Calculated properties

Sc2HfTi2C4 [C2/m] by r2SCAN => volume of the conventional unit cell (Z = 2) 234.2 Å³